crystal  space group  system  method  remark  result  measured
Ga3Sb3Te4Se2  P-1, no. 2  -  PET-OMAD-S (machine-learned potential)  without LO-TO splitting  highest phonon wavenumber at q = 0 (without LO–TO splitting) 149 cm⁻¹  -
PdGeS2Se  C2/m  -  r²SCAN+rVV10  -  calculated VBM–CBM gap 1.24 eV  -
InAl2P3  Cc, no. 9  indium vacancy (V(In))  HSE06  further charges may be stable  ε(1+/2-) − Ev 1.35 eV; Ec − ε(1+/2-) 0.97 eV; ε(2-/3-) − Ev 1.59 eV; Ec − ε(2-/3-) 0.73 eV  -
SnS2 (stannic sulfide)  I41/amd, no. 141  beryllium on the tin site (Be(Sn)), 1 out of 8  HSE06  -  calculated largest energy gap near the Fermi level 1.047 eV; calculated HOMO-LUMO gap 0.000 eV  SnS2 (P-3m1): band gap 2.1 eV (n-type)
ZrTi2Ni2Pd2As4  Pm, no. 6  -  r2SCAN  -  zirconium 4d occupation number per atom 3.1; Zr 4d-band center vs. EF (occupied states) -3.04 eV; titanium 3d occupation number per atom 2.9; Ti 3d-band center vs. EF (occupied states) -2.23 eV; nickel 3d occupation number per atom 8.9; Ni 3d-band center vs. EF (occupied states) -2.23 eV  -
LiCuIn2S4  I-4, no. 82  -  r2SCAN  -  magnetic moment 0.00 μB/atom  -
HfIrIn  P-62m, no. 189  -  r2SCAN  -  bare plasma frequency ωpl 1.64 eV; square root of the mean-square Fermi velocity 2.47 ×10⁵ m/s; resistivity–mean free path product (ρλ) 48.8 ×10⁻¹⁶ Ω m²; minimum plasma frequency 1.48 eV; ωp,max 1.72 eV; ρλ product along the best axis 48.5 ×10⁻¹⁶ Ω m²  -
BeCdSnO4  I-4, no. 82  -  r2SCAN  -  formation enthalpy -1.88 eV atom⁻¹  -
V12Fe3Co  Pmmm  -  r2SCAN  -  density of states at the Fermi level 0.72 per eV per atom  -
CaZr(SO4)3  R3c, no. 161  calcium vacancy (V(Ca))  r²SCAN with HSE06 band edges  -  ε(1-/2-) − Ev 2.81 eV; Ec − ε(1-/2-) 3.09 eV  -
Hg2Ga4GeSiP8  P2  (120) surface  r2SCAN  may be polar  surface energy per unit area 0.80 J/m2  -
RbGaSbH  P3m1  -  SevenNet-0+D3(BJ) (machine-learned potential)  -  frequency of the lowest Γ-point optical mode (negative values denote imaginary frequencies) 59.22 cm⁻¹  -
CrRh4Pt4  I4/mmm, no. 139  -  r2SCAN  -  d(log moment)/d(log volume) 3.89; bulk modulus −V(∂P/∂V) 250 GPa  -
MnFe6Co  P4/mmm, no. 123  -  PBEsol  -  formation enthalpy 0.03 eV atom⁻¹  -
SrLaCu4  Pmmm, no. 47  -  r2SCAN  -  magnetic moment 0.00 μB/atom  -
YScInAl  F-43m, no. 216  -  MACE-MPA-0 (machine-learned potential)  -  formation enthalpy -0.41 eV atom⁻¹  -
VAs2 (vanadium diarsenide)  C2/m, no. 12  -  r2SCAN  -  electric field gradient Vzz at V -3.04 ×10²¹ V/m²; EFG asymmetry parameter η at the V site 0.61; magnitude of e²qQ/h at the V site 3.82 MHz; highest nuclear quadrupole resonance frequency of vanadium 0.787 MHz  -
CaFeP2O7  P21/c, no. 14  -  HSE06  -  magnitude of the largest Fe magnetic moment within atomic spheres 3.50 μB  -
PbCuO2Cl  Cmcm, no. 63  -  r²SCAN shifted to the HSE06 gap  -  RI at 589 nm (along a) 3.59; refractive index n along [010] at λ = 589 nm 2.29; index of refraction along c at a wavelength of 589 nm 3.14  -
Ni7VO8  Fm-3m, no. 225  -  r²SCAN+U  -  B0 209 GPa  -
ε-silver vanadium oxide  -  -  HSE06 + spin-orbit coupling  -  intrinsic charge-carrier density (ni, 900 K) 7e+15 per cm³  -
TaVGe4  C2/m, no. 12  -  r2SCAN  -  interband imaginary permittivity ε″ at 3 eV 23; interband imaginary permittivity ε″ at 5 eV 18  -
SrBiFeO4  P21/m, no. 11  -  r²SCAN+U  -  largest spin magnetic moment in an atom-centered sphere 3.69 μB  -
MoRhNi  P63/mmc, no. 194  in the unit cell of TaRhNi  WC  -  magnetic moment 0.27 μB/atom  -
V11CrB8  P2/m, no. 10  -  r2SCAN  -  CIE L* 78; CIELAB red-green coordinate a* 2; b* 0.00; metric chroma C*ab 2  -
Cr2CdC  R3m, no. 160  -  rMS-RPBEl  -  near-Fermi-level density of states (DOS, window half-width ≈ 0.2 eV) 0.719 states/eV per atom; mean carrier speed at the Fermi energy 2.574 10⁵ m/s; spin polarization near EF 37.77 %; largest on-site spin moment 1.373 μB  -
YPdZn  Pnma, no. 62  -  r2SCAN  -  calculated VBM–CBM gap 0.00 eV  -
CaSnI  R-3m, no. 166  -  r²SCAN + spin-orbit coupling  -  valence-band spin-splitting energy 0.00 meV; VB spin-splitting coefficient α 0.00 eV Å; conduction-band spin splitting 0.00 meV; coefficient α of the linear-in-k spin splitting in the conduction band 0.00 eV Å  -
WC-type niobium(III) nitride  P-6m2, no. 187  -  r²SCAN + spin-orbit coupling  The undoped crystal's own electrons and holes change the coefficient by 10 μV/K or more up to 10²⁰ per cm³ at 300 K, up to 10²¹ at 600 K and up to 10²¹ at 900 K, and the second set's often at heavier doping and lower temperature too. Those values hang on the overlap, and on giving electrons and holes the same relaxation time. r2SCAN can close a real gap. HSE06 gives these bands no gap  Seebeck coefficient at zero doping and 300 K with 1/τ(E) ∝ DOS(E) 5 uV/K; Seebeck coefficient at zero doping and 600 K with 1/τ(E) ∝ DOS(E) -2 uV/K; Seebeck coefficient at zero doping and 900 K with 1/τ(E) ∝ DOS(E) -12 uV/K  -
CaFe2PN  Cmcm, no. 63  -  r2SCAN  -  rms displacement of Ca along the a axis at 298 K 0.070 Å; √⟨u_b²⟩ of Ca at 298 K 0.072 Å; u_rms of Ca along c at 298 K 0.071 Å; rms displacement of Fe along the a axis at 298 K 0.075 Å; √⟨u_b²⟩ of Fe at 298 K 0.061 Å; u_rms of Fe along c at 298 K 0.063 Å  -
NiRh3O8  Fmmm, no. 69  -  r2SCAN  -  rigidity modulus 92 GPa; elastic modulus (E) 244 GPa  -
Mg2Cu  Fddd  -  r2SCAN  -  maximum phonon energy 35 meV  -